Simulation summary

According to PET-OMAD-S (machine-learned potential), B2 nickel monoaluminide has a cell volume V (2 atoms) of 23.47 Å³.

At the Stillinger-Weber (force field) level, CdZn5Te6 (P3m1) shows a cell volume V (12 atoms) of 351.1 Å³.